Simulation summary

(NH4)2K10NaZn6RhF28 [P1] was studied in r2SCAN+rVV10, where its theoretical smallest direct gap equals 2.67 eV.
Cr6C [P21/m] was studied in r²SCAN, where its total magnetic moment per atom equals 0.00 Bohr magnetons per atom.